Simulation summary

La4PSbAs2 in Cmmm was studied in r2SCAN meta-GGA, where its average distance from Sb to its 6 nearest neighbors equals 3.210 angstrom.